| compound | symmetry | functional | result |
|---|---|---|---|
| rhombohedral Mo₆Cr₇ | R-3m, rhombohedral | r2SCAN meta-GGA | electrons per atom (filled shells, Mo 4d) 5.2; band centre from the Fermi level (filled shells, Mo 4d) -2.58 eV; electrons per atom (filled shells, Cr 3d) 5.1; band centre from the Fermi level (filled shells, Cr 3d) -2.12 eV |
| Sr2CuAgP2 | P-6m2 | r2SCAN meta-GGA | electrons per atom (filled shells, Cu 3d) 9.8; band centre from the valence band top (filled shells, Cu 3d) -3.45 eV; electrons per atom (filled shells, Ag 4d) 9.8; band centre from the valence band top (filled shells, Ag 4d) -5.85 eV; electrons per atom (filled shells, P 3p) 4.7; band centre from the valence band top (filled shells, P 3p) -3.17 eV |
| monoclinic Na₂Co(H₂P₂O₇)₂·4H₂O | P2₁/m, monoclinic | r2SCAN+U+rVV10 | electrons per atom (filled shells, Co 3d) 7.2; band centre from the valence band top (filled shells, Co 3d) -1.93 eV; electrons per atom (filled shells, H 1s) 0.4; band centre from the valence band top (filled shells, H 1s) -7.59 eV; electrons per atom (filled shells, P 3p) 1.1; band centre from the valence band top (filled shells, P 3p) -6.25 eV |
| monoclinic Ba₂LaNpS₆ | P2₁/c, monoclinic | r2SCAN+rVV10 | electrons per atom (filled shells, Ba 5p) 6.0; band centre from the valence band top (filled shells, Ba 5p) -12.24 eV; electrons per atom (filled shells, La 5d) 1.8; electrons per atom (filled shells, La 4f) 0.2; band centre from the valence band top (filled shells, La 4f) -1.39 eV; electrons per atom (filled shells, Np 6d) 2.6 |
| buckhornite (Pb₂BiAuTe₂S₃) | - | r2SCAN+rVV10 | electrons per atom (filled shells, Au 5d) 9.6; band centre from the Fermi level (filled shells, Au 5d) -4.89 eV; electrons per atom (filled shells, Te 5s) 1.9; band centre from the Fermi level (filled shells, Te 5s) -11.33 eV; electrons per atom (filled shells, Te 5p) 4.3; band centre from the Fermi level (filled shells, Te 5p) -2.80 eV |
| monoclinic C₁₉H₁₆ClNO₃ | P2₁, monoclinic | r2SCAN+rVV10 | electrons per atom (filled shells, N 2p) 1.9; band centre from the valence band top (filled shells, N 2p) -7.87 eV; electrons per atom (filled shells, Cl 3p) 5.1; band centre from the valence band top (filled shells, Cl 3p) -2.93 eV |
| tetragonal La₄Cu₃O₄Se₄ | I-42m, tetragonal | r2SCAN meta-GGA | electrons per atom (filled shells, O 2p) 4.7; band centre from the Fermi level (filled shells, O 2p) -3.17 eV; electrons per atom (filled shells, Se 4p) 4.8; band centre from the Fermi level (filled shells, Se 4p) -2.80 eV |
| monoclinic Ca₂NiIn₂ | C2/m, monoclinic | r2SCAN meta-GGA | electrons per atom (filled shells, Ni 3d) 9.0; band centre from the Fermi level (filled shells, Ni 3d) -1.48 eV; electrons per atom (filled shells, In 5s) 1.5; band centre from the Fermi level (filled shells, In 5s) -5.46 eV; electrons per atom (filled shells, In 5p) 2.8; band centre from the Fermi level (filled shells, In 5p) -1.91 eV |
| rhombohedral Pb₄LuSb₃O₁₃ | R3m, rhombohedral | r2SCAN meta-GGA | electrons per atom (filled shells, Pb 6s) 1.8; band centre from the valence band top (filled shells, Pb 6s) -5.48 eV; electrons per atom (filled shells, Pb 6p) 1.0; band centre from the valence band top (filled shells, Pb 6p) -2.95 eV; electrons per atom (filled shells, Lu 5d) 1.2; band centre from the valence band top (filled shells, Lu 5d) -3.10 eV |
| orthorhombic YPt₂Al₅ | Immm, orthorhombic | r2SCAN meta-GGA | electrons per atom (filled shells, Y 4d) 1.9; band centre from the Fermi level (filled shells, Y 4d) -2.65 eV; electrons per atom (filled shells, Pt 5d) 9.0; band centre from the Fermi level (filled shells, Pt 5d) -4.65 eV; electrons per atom (filled shells, Al 3p) 2.2; band centre from the Fermi level (filled shells, Al 3p) -4.03 eV |
| tetragonal TiGeO₄ | I-4m2, tetragonal | r2SCAN meta-GGA | electrons per atom (filled shells, Ti 3d) 1.9; band centre from the valence band top (filled shells, Ti 3d) -3.16 eV; electrons per atom (filled shells, Ge 4s) 0.6; band centre from the valence band top (filled shells, Ge 4s) -7.31 eV; electrons per atom (filled shells, Ge 4p) 0.9; band centre from the valence band top (filled shells, Ge 4p) -4.52 eV |
| orthorhombic KMnScS₃ | Cmcm, orthorhombic | r2SCAN meta-GGA | electrons per atom (filled shells, K 3p) 6.0; band centre from the valence band top (filled shells, K 3p) -13.56 eV; electrons per atom (filled shells, Mn 3d) 5.4; band centre from the valence band top (filled shells, Mn 3d) -2.41 eV; electrons per atom (filled shells, Sc 3d) 1.6; electrons per atom (filled shells, S 3p) 5.0 |
| orthorhombic Ca₂MgPtAl₃Ge₂ | Amm2, orthorhombic | r2SCAN meta-GGA | electrons per atom (filled shells, Ge 4p) 3.6; band centre from the Fermi level (filled shells, Ge 4p) -2.26 eV |
| Ni2ZnGa2 | P-3m1 | r2SCAN meta-GGA | electrons per atom (filled shells, Ni 3d) 8.9; band centre from the Fermi level (filled shells, Ni 3d) -1.93 eV; electrons per atom (filled shells, Zn 3d) 9.9; band centre from the Fermi level (filled shells, Zn 3d) -7.33 eV; electrons per atom (filled shells, Ga 4s) 1.2; band centre from the Fermi level (filled shells, Ga 4s) -6.90 eV |
| In2Ga3 | R-3m | r2SCAN meta-GGA | electrons per atom (filled shells, Ga 4p) 1.9; band centre from the Fermi level (filled shells, Ga 4p) -4.15 eV |
| monoclinic Tm₂Rh₃Ge₅ | C2/c, monoclinic | r2SCAN meta-GGA | electrons per atom (filled shells, Tm 5d) 2.1; band centre from the Fermi level (filled shells, Tm 5d) -2.98 eV; electrons per atom (filled shells, Rh 4d) 8.4; band centre from the Fermi level (filled shells, Rh 4d) -3.21 eV; electrons per atom (filled shells, Ge 4s) 1.3; band centre from the Fermi level (filled shells, Ge 4s) -9.31 eV |
| C10H11NO8Zn | P21 | r2SCAN+rVV10 | electrons per atom (filled shells, C 2p) 2.5; band centre from the valence band top (filled shells, C 2p) -5.34 eV; electrons per atom (filled shells, O 2p) 4.8; band centre from the valence band top (filled shells, O 2p) -4.10 eV |
| monoclinic TlCr₂Se₄ | P2/m, monoclinic | r2SCAN+rVV10 | electrons per atom (filled shells, Tl 6s) 1.8; band centre from the Fermi level (filled shells, Tl 6s) -4.76 eV; electrons per atom (filled shells, Tl 6p) 1.0; electrons per atom (filled shells, Cr 3d) 4.8; band centre from the Fermi level (filled shells, Cr 3d) -1.99 eV; electrons per atom (filled shells, Se 4p) 4.5 |
| orthorhombic Zr₄GaC₂ | Cmcm, orthorhombic | r2SCAN meta-GGA | electrons per atom (filled shells, Zr 4d) 2.9; band centre from the Fermi level (filled shells, Zr 4d) -2.23 eV; electrons per atom (filled shells, Ga 4s) 1.2; band centre from the Fermi level (filled shells, Ga 4s) -6.53 eV; electrons per atom (filled shells, Ga 4p) 2.5; band centre from the Fermi level (filled shells, Ga 4p) -1.90 eV |
| BaSi2B2O8 | Pnma | r2SCAN meta-GGA | electrons per atom (filled shells, O 2p) 5.1; band centre from the valence band top (filled shells, O 2p) -2.86 eV |
| monoclinic C₆H₈K₂O₈ | P2₁/c, monoclinic | r2SCAN+rVV10 | electrons per atom (filled shells, O 2p) 4.8; band centre from the valence band top (filled shells, O 2p) -3.24 eV |
| tetragonal LaZn₂Al₂ | P4/nmm, tetragonal | r2SCAN meta-GGA | electrons per atom (filled shells, La 5d) 2.6; band centre from the Fermi level (filled shells, La 5d) -2.05 eV; electrons per atom (filled shells, La 4f) 0.1; band centre from the Fermi level (filled shells, La 4f) -1.56 eV; electrons per atom (filled shells, Zn 3d) 9.9; band centre from the Fermi level (filled shells, Zn 3d) -7.53 eV |
| monoclinic Mg₂Rh₄Ga₃ | C2/m, monoclinic | r2SCAN meta-GGA | electrons per atom (filled shells, Rh 4d) 8.6; band centre from the Fermi level (filled shells, Rh 4d) -2.31 eV; electrons per atom (filled shells, Ga 4s) 1.2; band centre from the Fermi level (filled shells, Ga 4s) -7.08 eV; electrons per atom (filled shells, Ga 4p) 2.3; band centre from the Fermi level (filled shells, Ga 4p) -3.50 eV |
| orthorhombic BaNi₅Sb₃ | Cmcm, orthorhombic | r2SCAN meta-GGA | electrons per atom (filled shells, Sb 5p) 3.9; band centre from the Fermi level (filled shells, Sb 5p) -3.92 eV |
| monoclinic SrBiO(BO₃) | P2₁/c, monoclinic | r2SCAN meta-GGA | electrons per atom (filled shells, O 2p) 5.0; band centre from the valence band top (filled shells, O 2p) -2.65 eV |
| cubic strontium lutetium oxide (SrLu₂O₄) | Fd-3m, cubic | r2SCAN meta-GGA | electrons per atom (filled shells, Lu 5d) 1.2; band centre from the valence band top (filled shells, Lu 5d) -2.28 eV; electrons per atom (filled shells, Lu 4f) 14; band centre from the valence band top (filled shells, Lu 4f) -1.59 eV; electrons per atom (filled shells, O 2p) 5.0; band centre from the valence band top (filled shells, O 2p) -1.73 eV |
| triclinic C₁₁H₁₃N₃O₃ | P-1, triclinic | r2SCAN+rVV10 | electrons per atom (filled shells, N 2p) 3.1; band centre from the valence band top (filled shells, N 2p) -4.14 eV |
| rhombohedral Ca₃YAl₈ | R3m, rhombohedral | r2SCAN meta-GGA | electrons per atom (filled shells, Y 4d) 2.3; band centre from the Fermi level (filled shells, Y 4d) -1.87 eV; electrons per atom (filled shells, Al 3p) 2.5; band centre from the Fermi level (filled shells, Al 3p) -2.90 eV |
| monoclinic ordered Ba₃Sb₀.₅AsP₀.₅ | P2₁/c, monoclinic | r2SCAN+rVV10 | electrons per atom (filled shells, Ba 5p) 6.0; band centre from the valence band top (filled shells, Ba 5p) -13.16 eV; electrons per atom (filled shells, Sb 5s) 1.8; band centre from the valence band top (filled shells, Sb 5s) -7.46 eV; electrons per atom (filled shells, Sb 5p) 5.0; band centre from the valence band top (filled shells, Sb 5p) -0.66 eV |
| RbGeB3O7 | Pna21 | r2SCAN meta-GGA | electrons per atom (filled shells, B 2p) 1.1; band centre from the valence band top (filled shells, B 2p) -4.81 eV; electrons per atom (filled shells, O 2p) 4.9; band centre from the valence band top (filled shells, O 2p) -2.75 eV |
| tetragonal Ti₂Mn₂RhIrSi₂ | P-4m2, tetragonal | r2SCAN meta-GGA | electrons per atom (filled shells, Ti 3d) 2.9; band centre from the valence band top (filled shells, Ti 3d) -2.87 eV; electrons per atom (filled shells, Mn 3d) 6.2; band centre from the valence band top (filled shells, Mn 3d) -1.43 eV; electrons per atom (filled shells, Rh 4d) 8.3; band centre from the valence band top (filled shells, Rh 4d) -4.04 eV |
| triclinic C₄H₁₁AuBIN₂ | P-1, triclinic | r2SCAN+rVV10 | electrons per atom (filled shells, N 2p) 3.0; band centre from the valence band top (filled shells, N 2p) -6.42 eV; electrons per atom (filled shells, H 1s) 0.7; band centre from the valence band top (filled shells, H 1s) -5.77 eV; electrons per atom (filled shells, Au 5d) 9.6; band centre from the valence band top (filled shells, Au 5d) -3.49 eV |